Computed values

compound; symmetry; case; measured; theory; remark; result
SrTl; Pm-3m; -; -; r2SCAN+rVV10; -; formation energy -0.53 eV/atom
copper diselenite (CuSe2O5); C2/c; (3 1 0)-oriented surface, terminated by Se (out of SeO2) over 3 O, 2 O (out of SeO2) and Cu2Se2, from the bulk band edges; -; r2SCAN+rVV10; -; surface electron affinity 4.35 eV
CaTaNO2; P4mm; -; CaTaNO2 (Pnma): optical gap 2.4 eV (powder, diffuse reflectance onset); HSE; doubtful: two programs disagree under PBEsol; calculated smallest direct gap 3.510 eV
ordered Sn0.25Si0.25Ge0.5; Pmm2; pressure: 3 GPa; -; MS0; -; calculated band gap 0.00 eV